Computed values

Compound & Symmetry & Functional & Volume of the unit cell [Å³] & Number of formula units Z & Volume per atom [Å³] \\
\hline
KLaBr₄ & P4/mmm & BEEF-vdW & 215.2 & 1 & 35.87 \\